DFT results

Titanium hopping between interstitial positions in indium phosphide (InP) (q = +4) was studied in HSE, where its ΔEm for three-dimensional migration equals 2.29 eV.